Ag2 Al1 Ba2 [Immm] by rVV10 → unit-cell volume 307.4 Å³, number of formula units Z 2
Br1 Cs1 H1 O1 Rb1 [Cm] by SevenNet-l3i5 (machine-learned potential) → unit-cell volume 311.9 Å³, number of atoms in the cell 10
magnesium metagermanate [Pnma] by r²SCAN+rVV10 → unit-cell volume 214.2 Å³, number of atoms in the cell 20
Cu3 Ni1 Sr3 [C2/m] by r2SCAN → unit-cell volume (28 atoms) 702.2 Å³, volume per atom 25.08 Å³